Simulation summary

[r²SCAN+rVV10] In₃ICl₂ (I4/mmm): electron effective mass = 0.36 electron masses